trigonal GaInCr2O8 (P-3m1) by DFT (r2SCAN) -> cell volume V (12 atoms) 176.0 Å³
rhombohedral HgGa4As4S (R3m) by HSE06+D3 -> cell volume V (hexagonal axes, 30 atoms) 676.2 Å³, volume per atom 22.54 Å³
tetragonal Zn2CdHgS4 (P-42m) by hybrid DFT (HSE06) -> cell volume V 181.4 Å³, number of formula units Z 1, volume per atom 22.67 Å³
monoclinic Pt3Cu7 (C2/m) by PET-OMat-S (machine-learned potential) -> cell volume V 261.0 Å³, number of atoms in the cell 20
PbFCl-type BaFBr by DFT (PBEsol) -> cell volume V 146.5 Å³, number of atoms in the cell 6
tetragonal Bi2OSe2 (P4/nmm) by PET-OMat-S+D3(BJ) (machine-learned potential) -> cell volume V (Z = 2) 238.2 Å³
gamma-TiCu by PET-MAD-S 1.6 (machine-learned potential) -> cell volume V (Z = 2) 56.55 Å³
tetragonal Li4OBr2 (I4/mmm) by AM05 -> cell volume V 212.0 Å³, number of atoms in the cell 14, volume per atom 15.14 Å³
TiO2 (Pnma) by DFT (PBEsol) -> cell volume V (Z = 4) 198.5 Å³
rhombohedral Y4Mg3Sn (R-3m) by r2SCAN+rVV10 -> cell volume V (hexagonal axes) 639.8 Å³, number of atoms in the cell 24
cubic Sm3La2Fe3Ga2 (I213) by DFT (PBE) -> cell volume V 881.6 Å³, number of atoms in the cell 40
Cu16Cd8Sn7GeTe32 (I-42m) by r2SCAN+rVV10 -> cell volume V 3794 Å³, number of atoms in the cell 128, volume per atom 29.64 Å³
rhombohedral CsNCO (R3m) by PBE0 -> cell volume V (hexagonal axes, 12 atoms) 331.0 Å³
AgGaTe2 (P-4m2) by DFT-LDA -> cell volume V 115.2 Å³, number of formula units Z 1
Cu3NiSe4 (P-43m) by DFT (r2SCAN) -> cell volume V (Z = 1) 159.2 Å³
orthorhombic Mg3Al2Si6O18 (Cccm) by DFT (r2SCAN) -> cell volume V 1527 Å³, number of atoms in the cell 116
tetragonal CsKSe (P4/nmm) by MS-B86bl -> cell volume V (Z = 2) 260.4 Å³, volume per atom 43.40 Å³
Ga2Al4AsPSb4 (P3m1) by PET-OMAD-S (machine-learned potential) -> cell volume V 315.2 Å³, number of formula units Z 1, volume per atom 26.27 Å³
tetragonal K2AgBr5 (I4mm) by MS1 -> cell volume V 552.2 Å³, number of formula units Z 2
HfZrNb2O8 (Pm) by DFT (PBEsol) -> cell volume V 131.0 Å³, number of atoms in the cell 12
Ge5SSe2Te2 (R3m) by DFT (PBEsol) -> cell volume V (hexagonal axes) 689.3 Å³, number of formula units Z 3, volume per atom 22.98 Å³
rhombohedral Sb2TeSe2 (R3m) by HSE06+D3 -> cell volume V (hexagonal axes, 15 atoms) 403.6 Å³, volume per atom 26.91 Å³
rhombohedral HfTi4C5 (R-3m) by PET-OMat-S (machine-learned potential) -> cell volume V (hexagonal axes, 30 atoms) 320.9 Å³
monoclinic Cd4SSe2Te (Cm) by DFT-LDA -> cell volume V 445.8 Å³, number of formula units Z 2, volume per atom 27.86 Å³